β-ZnC₂O₄, n-type conduction | r2SCAN with spin–orbit coupling | maximum power factor per unit relaxation time (PF/τ) at room temperature: 23 ×10¹⁰ W/(m K² s) | maximum power factor per unit relaxation time (PF/τ) at 600 K: 35 ×10¹⁰ W/(m K² s) | maximum power factor per unit relaxation time (PF/τ) at 900 K: 37 ×10¹⁰ W/(m K² s)
BiInS₃ (#62), n-type conduction | HSE06 with spin–orbit coupling | maximum power factor per unit relaxation time (PF/τ) at room temperature: 3.5 ×10¹⁰ W/(m K² s) | maximum power factor per unit relaxation time (PF/τ) at 600 K: 8.6 ×10¹⁰ W/(m K² s) | maximum power factor per unit relaxation time (PF/τ) at 900 K: 13 ×10¹⁰ W/(m K² s)